Simulation summary

Q: What does r²SCAN+rVV10 give for Se<sub>56</sub>Si<sub>44</sub> glass (remark: a learned potential made the glass; this method failed its lab check; its conductivities tend to be low)?
A: The Allen-Feldman thermal conductivity at 300 K is 0.184 W/(m·K) and the thermal diffusivity D at T = 300 K is 0.149 mm²/s.

Task: estimate the r²SCAN+rVV10 result for Fr<sub>2</sub>TeBr<sub>4</sub>Cl<sub>2</sub> (space group No. 139).
Answer: Bader volume averaged over Fr sites 41.5 Å3, Bader volume averaged over Te sites 18.5 Å3, Bader volume averaged over Br sites 37.4 Å3 and Bader volume averaged over Cl sites 32.9 Å3

Task: estimate the MACE-MPA-0 (machine-learned potential) result for BaZrSnO5 (space group C2/c).
Answer: volume per atom 17 Å³/atom

Q: What does r2SCAN give for Sr<sub>12</sub>Ga<sub>6</sub>Al (space group No. 204)?
A: The magnetic moment is 0.2 μ_B/atom.